Calculated properties

1. antifluorite Mg2Sn (Fm-3m): PBEsol Hill-averaged Poisson ratio 0.231, longitudinal sound velocity v_l (polycrystalline) 4.768 km s⁻¹, v_t (polycrystal) 2.820 km s⁻¹, Θ_D (elastic) 315.8 K [experimental value: Debye temperature 240 K (300 K)]
2. Hf3Ge (Pm-3n, No. 223): PBEsol Hill-averaged Poisson ratio 0.323, longitudinal sound velocity v_l (polycrystalline) 3.817 km s⁻¹, v_t (polycrystal) 1.951 km s⁻¹, Θ_D (elastic) 242.2 K
3. rock-salt MgSe (Fm-3m), +1.5% uniaxial strain along [110]: PBEsol Hill-averaged Poisson ratio 0.220, longitudinal sound velocity v_l (polycrystalline) 5.356 km s⁻¹, v_t (polycrystal) 3.210 km s⁻¹, Θ_D (elastic) 387.0 K
4. antifluorite lithium sulfide, pressure: 10 GPa: PBE Hill-averaged Poisson ratio 0.273, longitudinal sound velocity v_l (polycrystalline) 8.226 km s⁻¹, v_t (polycrystal) 4.601 km s⁻¹, Θ_D (elastic) 647.6 K
5. cesium silver indium chloride double perovskite: PBEsol Hill-averaged Poisson ratio 0.334, longitudinal sound velocity v_l (polycrystalline) 3.415 km s⁻¹, v_t (polycrystal) 1.704 km s⁻¹, Θ_D (elastic) 187.4 K
6. IrCu (Pmmn): PBEsol Hill-averaged Poisson ratio 0.329, longitudinal sound velocity v_l (polycrystalline) 4.773 km s⁻¹, v_t (polycrystal) 2.407 km s⁻¹, Θ_D (elastic) 341.6 K
7. cubic lithium bismuthide: PBEsol Hill-averaged Poisson ratio 0.190
8. sulvanite copper niobium selenide: PBEsol Hill-averaged Poisson ratio 0.240, longitudinal sound velocity v_l (polycrystalline) 3.568 km s⁻¹, v_t (polycrystal) 2.087 km s⁻¹, Θ_D (elastic) 246.3 K